First-principles data

tetragonal Al3AuNi4 (space group P4/mmm), neutral Au vacancy (VAu), supercell of 32 atoms | DFT-HSE06 (remark: doubtful: the average over energy may be far from the value at the Fermi level itself, and can even change the other way) | density of states within about 0.4 eV of the Fermi level: 0.357 states/eV per atom
triclinic Ti3O8Se (space group P1), electrons | r2SCAN + spin-orbit coupling | highest power factor over relaxation time (300 K): 7.0 ×10¹⁰ W/(m K² s) | highest power factor over relaxation time (600 K): 14 ×10¹⁰ W/(m K² s) | highest power factor over relaxation time (900 K): 16 ×10¹⁰ W/(m K² s)
trigonal VMnInH6 (space group P312) | DFT-PBEsol | lowest optical phonon at the zone centre (negative if imaginary): -165.0 cm⁻¹
monoclinic ZnCdTeSe (space group Cc), electrons | r2SCAN + spin-orbit coupling | Seebeck coefficient at 900 K (doping 1e+18 per cm³): -357 μV/K | Seebeck coefficient at 900 K (doping 1e+19 per cm³): -175 μV/K | Seebeck coefficient at 900 K (doping 1e+20 per cm³): -61 μV/K
cubic RuScBa2O6 (space group Fm-3m) | DFT-PBEsol (remark: not the ground state) | energy of formation: -2.57 eV per atom
MgAg6Ga5 (space group C2/m) | DFT-r2SCAN | reflectance (450 nm): 80 % | reflectance (550 nm): 82 % | reflectance (633 nm): 80 % | reflectance (650 nm): 80 %
triclinic C12H12N2Te2 (space group P-1), at p = 4 GPa | r2SCAN+D3(BJ) | longest distance from C to its first shell of neighbours: 1.484 Å | change in volume: -16.97 %
Co4SnSb12 (space group Im-3) | DFT-r2SCAN | states at the Fermi level: 0.36 per eV per atom
orthorhombic SrSi2B2O8 (space group Pnma) | DFT-r2SCAN | calculated least direct gap: 6.27 eV
K2TeBr4I2 (space group I4/m), on the lattice of Rb2TeBr4I2 | DFT-HSE06 | calculated band gap: 2.58 eV
ZrTiCSe (space group P-6m2) | DFT-r2SCAN | field gradient Vzz (Zr): 2.05 ×10²¹ V/m² | field gradient's asymmetry (Zr): 0.00 | quadrupole coupling size (Zr): 8.74 MHz | highest NQR line (Zr): 2.62 MHz | field gradient Vzz (Ti): 0.72 ×10²¹ V/m² | field gradient's asymmetry (Ti): 0.00
monoclinic Ra2NpCmO6 (space group C2/m) | r2SCAN shifted to the HSE06 gap | refractive index at long wavelengths: 2.06 | electronic permittivity: 4.23 | refractive index at 589 nm: 2.11 | birefringence at long wavelengths: 0.057 | birefringence at 589 nm: 0.074 | Abbe number: 26
orthorhombic PtY2 (space group Pnma), (100) in-plane biaxial strain of +2% | DFT-HSE06 | density of states within about 0.4 eV of the Fermi level: 0.725 states/eV per atom
PdGeSb2S6 (space group R-3m) | r2SCAN+rVV10 | calculated band gap: 0.00 eV
monoclinic Be2MgS3 (space group Cc) | DFT-r2SCAN | strongest Raman line: 301 cm-1 | strongest Raman line percent of area: 34 | strongest Raman line efficiency: 52 ×10⁻⁹ per cm per sr | total Raman efficiency: 150 ×10⁻⁹ per cm per sr | mean electronic permittivity: 4.55
orthorhombic Al2ZnPt2NiZr3 (space group Amm2) | DFT-r2SCAN | bulk modulus: 159 GPa
tetragonal Y8SiBi5 (space group I-4) | r2SCAN+rVV10 | net moment: 0.34 μB per atom
rhombohedral Sm4Ge3S12 (space group R3c) | DFT-r2SCAN | electron density of states mass: 7.4 m_e | effective density of conduction states at 300 K: 5e+20 per cm³ | distance to the next conduction band: 0.00 eV | hole mass: 1.8 m_e | hole density of states mass: 3.2 m_e | effective density of valence states at 300 K: 1.4e+20 per cm³
cubic CdEu3O (space group Pm-3m) | r2SCAN+rVV10 | mean Bader basin volume (Eu): 23.0 Å³ | mean Bader basin volume (Cd): 42.6 Å³ | mean Bader basin volume (O): 13.7 Å³
tetragonal SnGeO4 (space group I-4m2), at p = 20 GPa | DSH | calculated band gap: 5.52 eV
orthorhombic Bi3Ca6O (space group Cmc21) | r2SCAN+rVV10 | net moment: 0.06 μB per atom
phosphorene on PtSe2 | r2SCAN+rVV10 | binding energy: 18.42 meV/Å² | spacing: 3.382 Å | interface dipole: -0.038 eV
monoclinic Ga3CoCa (space group C2/m) | DFT-r2SCAN | magnetisation: 0.11 T | spin polarisation at Fermi level: 20 %
cubic UB12 (space group Fm-3m) | DFT-r2SCAN | interband ε2 (0.5 eV): 35 | interband ε2 (0.75 eV): 30 | interband ε2 (1 eV): 19 | interband ε2 (1.25 eV): 17 | interband ε2 (1.5 eV): 17 | interband ε2 (2 eV): 12
rhombohedral Sn2Ni2NbSc (space group R3m), 300 K | DFT-r2SCAN | lattice thermal conductivity: 12 W/(m K) | isotopically pure lattice thermal conductivity: 12 W/(m K) | lattice thermal conductivity in 100 nm grains: 6.8 W/(m K) | lattice thermal diffusivity: 5.5 mm²/s | isochoric heat capacity: 2.12 MJ/(m³ K) | heat capacity weighted anharmonic linewidth percent of frequency: 0.60
ZnV2O4 (space group Cm) | r2SCAN+U | elastic constant (C46): 17.6 GPa
Gd6CoTe2 (space group P-62m) | r2SCAN+rVV10 | plasma frequency: 2.39 eV | rms Fermi velocity: 2.72 ×10⁵ m/s | resistivity times mean free path: 25.5 ×10⁻¹⁶ Ω m² | lowest plasma frequency: 1.64 eV | highest plasma frequency: 3.43 eV | resistivity times mean free path along best axis: 13.2 ×10⁻¹⁶ Ω m²
hexagonal WHfN2 (space group P-6m2) | DFT (LDA) | calculated band gap: 0.00 eV
orthorhombic Al3Ga2P3Sb2 (space group Imm2) | DFT-PBEsol | lowest optical phonon at the zone centre (negative if imaginary): 57.15 cm⁻¹
tetragonal MgAgAsO4 (space group I-4), Ag antisite on the Mg site (AgMg) | r2SCAN with HSE06 band edges (remark: further charges may be stable) | transition level above valence band (0/-1): 2.25 eV | transition level below conduction band (0/-1): 1.27 eV
monoclinic Al4Sc3YN8 (space group Cm) | DFT (LDA) (remark: doubtful: it includes the strain energy of another functional's geometry) | energy of formation: -1.76 eV per atom
orthorhombic Au5LaGe2 (space group Immm) | DFT-r2SCAN | interband ε2 (3 eV): 13 | interband ε2 (5 eV): 7.1